Rb2LuGaBr6 in R-3 by hybrid DFT (HSE06) -> unit cell volume (hexagonal axes, Z = 3) 1123 Å³
MgSi2Se5 in C2/c, monoclinic by r²SCAN+rVV10 -> conventional cell volume (Z = 8) 1639 Å³
SnF4 in I4/mmm, tetragonal by LAK -> cell volume 128.5 Å³, number of formula units Z 2
Cs6ZnSnSe6 in Cm by DFT-PBEsol -> unit cell volume (28 atoms) 1107 Å³
CsAu3SbCl in P3m1, trigonal by DFT-PBE -> unit cell volume (Z = 1) 214.8 Å³
In3AlAs3Sb in Pm by DFT (LDA) -> conventional cell volume 221.6 Å³, number of atoms in the cell 8
Ba3Pt2AuAs3 in R32, rhombohedral by hybrid DFT (HSE06) -> cell volume V (hexagonal axes, Z = 3) 716.3 Å³, volume per atom 26.53 Å³
Y5ScN6 in C2/m, monoclinic by PET-MAD-S 1.6 (machine-learned potential) -> volume of the unit cell 341.2 Å³, number of formula units Z 2
ScSiO in R-3m, rhombohedral by DFT (r2SCAN) -> unit cell volume (hexagonal axes) 263.8 Å³, number of formula units Z 6
CaRu2BSi2 in P4/mmm, tetragonal by DFT-PBEsol -> conventional cell volume 88.44 Å³, number of atoms in the cell 6
CaGeTe2 in Pm, monoclinic by r²SCAN+rVV10 -> cell volume 122.0 Å³, number of formula units Z 1, volume per atom 30.51 Å³
C4H3ClN2 in P21/c, monoclinic by rVV10 -> cell volume V (40 atoms) 455.4 Å³